According to vdW-DF-cx, monoclinic SnPtS4 (P2/m) has a unit cell volume of 122.1 Å³ and a number of formula units Z of 1.
According to GGA-PBE, hexagonal close-packed tungsten has a cell volume (2 atoms) of 33.01 Å³.
At the PET-OMAD-S (machine-learned potential) level, Sr4S3Se (Pm-3m) shows a volume of the unit cell of 219.3 Å³ and a number of atoms in the cell of 8.
At the r2SCAN+rVV10 level, orthorhombic NbCoAs (Pnma) shows a conventional cell volume of 165.6 Å³ and a number of formula units Z of 4.
According to r2SCAN+rVV10, orthorhombic BaSnO2 (Pmmn) has a cell volume V (Z = 2) of 189.3 Å³ and a volume per atom of 23.66 Å³.
At the HSE level, Sr2LaF7 (P3m1) shows a unit cell volume of 149.7 Å³ and a number of atoms in the cell of 10.
According to revPBE+U, LuRh3C (Pm-3m) has a cell volume of 71.85 Å³, a number of formula units Z of 1 and a volume per atom of 14.37 Å³.
At the SevenNet-l3i5 (machine-learned potential) level, monoclinic Fe3Pd8 (C2/m) shows a unit-cell volume of 321.7 Å³, a number of atoms in the cell of 22 and a volume per atom of 14.62 Å³.